Simulation summary

DFT (PBEsol) predicts that rhombohedral Na2Li2CaBi2 [R-3m] has a calculated smallest direct gap of 0.428 eV.
DFT (LDA) predicts that trigonal BaSr2ZrAl2O9 [P-3m1] (-1% biaxial strain in the (0001) plane) has a calculated band gap of 0.00 eV.
r²SCAN+rVV10 predicts that a (101)-oriented surface of tetragonal Li2MgSe2 [P42/nmc] has a surface energy of 0.51 J/m2.
r²SCAN+rVV10 gives monoclinic HfZr2S6 [C2/m] an elastic constant (C44) of 45.1 GPa, an elastic constant (C55) of 30.5 GPa, an elastic constant (C66) of 23.4 GPa, an elastic constant (C15) of 7.0 GPa, an elastic constant (C25) of 10.0 GPa and an elastic constant (C35) of 37.0 GPa.
r²SCAN shifted to the HSE06 gap gives Cs3NaMg2Pb2 [Pm] a calculated onset above band gap of 0.44 eV, an onset of direct absorption at 10 per μm of 1.24 eV, a direct absorption at 589 nm of 63 per μm and an efficiency of an ideal solar cell 0.5 μm thick by direct absorption of 1.9 %.
r²SCAN+rVV10 predicts that Sn0.65Ge0.22Zn0.13O1.87 glass (remark: a learned potential made the glass; this method failed its lab check; its conductivities tend to be low) has a Allen-Feldman thermal conductivity (100 K) of 0.395 W/(m K), a Allen-Feldman thermal conductivity (150 K) of 0.522 W/(m K), a Allen-Feldman thermal conductivity (200 K) of 0.609 W/(m K), a Allen-Feldman thermal conductivity (250 K) of 0.669 W/(m K), a Allen-Feldman thermal conductivity (400 K) of 0.766 W/(m K) and a Allen-Feldman thermal conductivity (500 K) of 0.796 W/(m K).
DFT (r2SCAN) predicts that tetragonal Y2Cu2O2TeS [P4mm] has a mean on site force constant (Y) of 192 N/m, a mean on site force constant (Cu) of 41 N/m, a mean on site force constant (O) of 184 N/m, a mean on site force constant (Te) of 99 N/m and a mean on site force constant (S) of 105 N/m.
DFT (r2SCAN) predicts that monoclinic YMgZn11 [C2/m] has a unscreened plasma energy of free electrons of 5.49 eV, a least unscreened plasma energy over polarisations of 4.73 eV, a lowest plasmon of 12.26 eV, a plasmonic quality −ε1/ε2 at 633 nm of 0.16, a sunlight absorbed by an opaque piece of 30 % and a daylight through a 10 nm film of 10 %.
DFT (r2SCAN) gives a (110)-oriented surface of tetragonal Mg4PdGa [I422] a surface energy of 0.91 J/m2.
DFT (r2SCAN) gives monoclinic MnPd6Zn3 [P21/m] a states at the Fermi level per eV per atom of its element (Mn 3d) of 0.16, a states at the Fermi level per eV per atom of its element (Pd 4d) of 0.18 and a states at the Fermi level per eV per atom of its element (Zn 3d) of 0.007.
r²SCAN with independent particles and G0W0's gap, at 589 nm predicts that trigonal LiLuMg18Se16S4 [P3m1] (gap: G0W0, wavelength: 589, thickness: 500) has a refractive index at 589 nm, if that lies below the direct gap of 2.35 and a birefringence at 589 nm, if that lies below the direct gap of 0.015.
HSE06 with r²SCAN's spin-orbit shift gives a GaS/WSeS van der Waals heterostructure a calculated lower sheet's gap of 1.90 eV and a calculated upper sheet's gap of 3.30 eV.
r²SCAN shifted to the HSE06 gap predicts that monoclinic lanthanum tungsten nitride [C2/c] has a refractive index at 589 nm (at 27° from a) of 2.60, a refractive index at 589 nm (along b) of 2.66 and a refractive index at 589 nm (at 45° from c) of 2.84.
r²SCAN+rVV10 predicts that tetragonal Tl2AgCuSe4 [I-4] (remark: metallic, and in good metals electrons carry most of the heat) has a bulk over shear modulus of 3.72, a longitudinal sound speed of 3.25 km/s, a transverse sound speed of 1.45 km/s, a mean sound speed of 1.63 km/s, a Debye temperature of 162 K and a minimum lattice thermal conductivity of 0.38 W/(m K).
r²SCAN+rVV10 gives Si0.55K0.3B0.15O1.475 glass (remark: a learned potential made the glass) a mean Born charge (B) of 2.10 e, a mean Born charge (K) of 1.18 e, a mean Born charge (O) of -1.58 e and a mean Born charge (Si) of 3.02 e.
DFT (r2SCAN) predicts that monoclinic TlCoTaS3 [P21/m] has a nearest neighbours (Co–S) of 2.25 Å, a nearest neighbours (Ta–S) of 2.39 Å and a nearest neighbours (Tl–S) of 3.10 Å.
DFT (r2SCAN) predicts that Nb4NiB [P4/mcc] has a unscreened plasma energy of free electrons of 2.75 eV, a least unscreened plasma energy over polarisations of 2.39 eV, a lowest plasmon of 20.20 eV, a plasmonic quality −ε1/ε2 at 633 nm of 0.09, a sunlight absorbed by an opaque piece of 36 % and a daylight through a 10 nm film of 18 %.
DFT (r2SCAN) predicts that orthorhombic CaPdAl2 [Pnma] has an electrons per atom (filled shells, Pd 4d) of 9.4, a band centre from the Fermi level (filled shells, Pd 4d) of -4.03 eV, an electrons per atom (filled shells, Al 3p) of 2.5 and a band centre from the Fermi level (filled shells, Al 3p) of -2.76 eV.
DFT (r2SCAN) gives Pd2Pt8In [C2/m] a field gradient Vzz (Pd) of 1.39 ×10²¹ V/m², a quadrupole coupling size (Pd) of 22.3 MHz, a highest NQR line (Pd) of 6.66 MHz, a field gradient Vzz (In) of -2.53 ×10²¹ V/m² and a field gradient's asymmetry (In) of 0.42.
DFT (r2SCAN) predicts that Ca2Rh2Ga3 [C2/m] has a shear modulus of 37.6 GPa, a Young's modulus of 97.4 GPa, a Poisson ratio of 0.29, a density of 6.05 g/cm³, a hydrostatic bulk modulus of 74.0 GPa and a universal anisotropy index of 1.6.
DFT (r2SCAN) predicts that monoclinic Li2Cu2TeO6 [C2/m] (at 300 K) has a lattice thermal conductivity within one 100 nm grain (a) of 4.3 W/(m K), a lattice thermal conductivity within one 100 nm grain (b) of 7.0 W/(m K) and a lattice thermal conductivity within one 100 nm grain (c) of 2.4 W/(m K).
hybrid DFT (HSE06) predicts that a Si-on-Ga substitution in tetragonal MgGa2SnAs4 [I-42m] has a transition level above valence band (+1/0) of 1.17 eV and a transition level below conduction band (+1/0) of 0.00 eV.
DFT (r2SCAN) predicts that monoclinic RbC4N5 [P21/c] has a static permittivity of 4.0.
DFT (PBEsol) predicts that rhombohedral Mg2Zn2S3Te [R3m] (+1.5% biaxial strain in the (0001) plane) has a volume of 23.5 Å³/atom.
DFT (r2SCAN) predicts that triclinic MgGaAlTe3Se [P1] (remark: signs depend on the cell's orientation) has a second-harmonic coefficient (d14) of 41.8 pm/V, a second-harmonic coefficient (d13) of 8.92 pm/V, a second-harmonic coefficient (d31) of -8.47 pm/V, a second-harmonic coefficient (d32) of 7.00 pm/V, a second-harmonic coefficient (d22) of 6.96 pm/V and a second-harmonic coefficient (d11) of 6.24 pm/V.
hybrid DFT (HSE06) gives NaInGa2S4 [I4/m] a mean electron mass of 0.52 m_e.
DFT (r2SCAN) predicts that trigonal Dy4O5Se [P-3m1] (remark: 4f levels left out) has a calculated band gap of 2.60 eV.
DFT (r2SCAN) gives monoclinic Rb4K2Hg2O [C2/m] a calculated band gap of 0.00 eV.
r²SCAN with HSE06 band edges predicts that TaNi3 on a Si(001) substrate (remark: this method failed its lab check) has an electron barrier of 0.50 eV and a hole barrier of 0.62 eV.
r²SCAN+rVV10 predicts that monoclinic TlCu2TaTe4 [C2] has a shear modulus of 11 GPa and a Young's modulus of 28.6 GPa.
r²SCAN+U predicts that MgNiGa4O8 [R3m] has a net moment of 0.00 μB/atom.
r²SCAN with HSE06 band edges gives a W-on-Ta substitution in orthorhombic Sr2TaN3 [Cmc21] (remark: further charges may be stable) a unpaired electrons (charge +1) of 0.00 and a unpaired electrons (charge 0) of 1.